DFT results

Within r²SCAN, Sc8TiGa2 (space group C2/m) is found to have a resistivity times mean free path along worst axis of 68.3 ×10⁻¹⁶ Ω m².
A V_Sb center in CuBi₂SbO₆ (space group P2₁/c) (growth conditions most conducive to defect formation) was studied in r2SCAN with HSE06 band edges (remark: further charges may be stable), where its formation energy with Fermi level at valence band top (charge -4) equals 5.84 eV and its formation energy with Fermi level at valence band top (charge -5) equals 7.38 eV.
Within r2SCAN+rVV10 with HSE06 band edges, a V_Ba center in AgBa₂Sb (space group Fm3̄m) (growth conditions most conducive to defect formation) (remark: further charges may be stable) is found to have a formation energy with Fermi level at valence band top (charge -2) of 2.08 eV.
Within r²SCAN, LaCu3Se3 (space group R-3) is found to have a bulk modulus of 64 GPa.
C₁₈H₁₀Br₂N₂O₄ (space group P2₁/c) was studied in r2SCAN+rVV10 shifted to the HSE06 gap, where its calculated onset above band gap equals 0.14 eV, its onset of direct absorption at 10 per μm equals 2.69 eV, its direct absorption at 589 nm equals 1.2 per μm and its efficiency of an ideal solar cell 0.5 μm thick by direct absorption equals 17.5 %.
Within PET-MAD-S 1.6 (machine-learned potential), Al₃GaIn₃As₇ (space group R3m) is found to have a shear modulus (Hill average) of 32.43 GPa, a Young's modulus (Hill average) of 82.83 GPa, an elastic constant C11 of 110.0 GPa, an elastic constant C12 of 40.41 GPa, an elastic constant C13 of 32.99 GPa and an elastic constant C33 of 124.8 GPa.
Al₅Ag₂Ca (space group Immm) was studied in r²SCAN, where its unscreened plasma energy of free electrons equals 5.51 eV, its least unscreened plasma energy over polarisations equals 4.82 eV, its lowest plasmon equals 13.68 eV, its plasmonic quality −ε1/ε2 at 633 nm equals 0.01, its sunlight absorbed by an opaque piece equals 36 % and its daylight through a 10 nm film equals 12 %.
Within r²SCAN, Ga₂Te₅ (space group I4/m) is found to have a volume of 32.7 Å³/atom.
Cr2GaC (space group P63/mmc) was studied in GGA-PBE, where its isotropic shear modulus equals 115 GPa, its isotropic Young's modulus equals 280 GPa, its isotropic Poisson's ratio equals 0.222, its elastic constant C11 equals 309 GPa, its elastic constant C12 equals 76.4 GPa and its elastic constant C13 equals 108 GPa.
InLaBa (space group P4/nmm) was studied in r²SCAN, where its mean Bader basin volume (Ba) equals 45.9 Å³, its mean Bader basin volume (La) equals 30.7 Å³ and its mean Bader basin volume (In) equals 46.4 Å³.
Zr₃PbK₂O₈ (space group R3m) was studied in r²SCAN, where its volume equals 16.9 Å³/atom.
Within r2SCAN+rVV10, ordered AuBr₀.₇₅Cl₀.₂₅ (space group Cmm2) is found to have an electron mass within layers of 0.74 m_e, an electron density of states mass of 0.81 m_e, an effective density of conduction states at 300 K of 1.8e+19 per cm³, a distance to the next conduction band of 0.76 eV, a hole mass of 0.77 m_e and a hole mass within layers of 0.52 m_e.
Pt₅PdZr₂ (space group Pbam) was studied in r²SCAN, where its states at Fermi level with spin-orbit coupling equals 0.12 per eV per atom.
Within r²SCAN, Ir₄MgB₃ (space group Pmmm) is found to have an elastic constant (C44) of 79.4 GPa, an elastic constant (C55) of 82.1 GPa and an elastic constant (C66) of 109 GPa.
Within GGA-PBEsol, MgY2S3 (space group P-3m1) is found to have a bulk modulus of 90 GPa.
ordered La₃In₀.₇₅Al₀.₂₅ (space group P4/mmm) was studied in r²SCAN, where its electrons per atom (filled shells, La 5d) equals 2.3, its band centre from the Fermi level (filled shells, La 5d) equals -1.05 eV, its electrons per atom (filled shells, La 4f) equals 0.1, its band centre from the Fermi level (filled shells, La 4f) equals -0.75 eV, its electrons per atom (filled shells, In 5s) equals 1.2 and its band centre from the Fermi level (filled shells, In 5s) equals -5.17 eV.
Within HSE, a randomly mixed alloy of Sn₀.₈₉₆Ge₀.₁₀₄Se (space group Pnma) is found to have a calculated band gap with spin-orbit coupling of 1.05 eV, a calculated least direct gap of 1.38 eV and a calculated gap bowing of 0.15 eV.
PdK₂S₂ (space group Immm) was studied in r²SCAN, where its mean on site force constant (K) equals 34 N/m, its mean on site force constant (Pd) equals 184 N/m and its mean on site force constant (S) equals 111 N/m.
Within r²SCAN, GaNiZrLi (space group F4̄3m) is found to have an elastic constant (C11) of 206 GPa, an elastic constant (C12) of 82.5 GPa and an elastic constant (C44) of 98.3 GPa.
ordered Mg₀.₅Cd₀.₂₅Zn₀.₂₅Se (space group P4̄m2) was studied in r2SCAN+D4, where its volume equals 25.7 Å³/atom.
Within r²SCAN, CuCr4GeS8 (space group F-43m) is found to have a states at the Fermi level of 0.11 per eV per atom.
Within r2SCAN+rVV10, NH₄CrCl₃ (space group Pnma) is found to have a largest atomic moment of 3.52 μB, a magnetisation of 0.39 T and a lead of parallel spins over the best other order of 69 meV per magnetic atom.
Within AM05, a V_Mg⁰ center (next to 4 Mg and 4 Zr) in RhZrMg₂ (space group F4̄3m) (supercell of 32 atoms) is found to have a density of states within about 0.4 eV of the Fermi level of 0.726 states/eV per atom.
Holes in Sr3O(CO4) (space group I4/mcm) was studied in HSE06+SOC, where its Seebeck coefficient at 300 K (doping 1e+18 per cm³) equals 562 μV/K, its Seebeck coefficient at 300 K (doping 1e+19 per cm³) equals 365 μV/K, its Seebeck coefficient at 300 K (doping 1e+20 per cm³) equals 189 μV/K and its Seebeck coefficient at 300 K (doping 1e+21 per cm³) equals 87 μV/K.